When La₂Mg₄NiRh (Amm2, no. 38) is calculated with r²SCAN, the formation energy is -0.3 eV per atom.

When Sc3Ni2Os4 (C2/m) is calculated with r²SCAN, the formation energy is -0.4 eV per atom.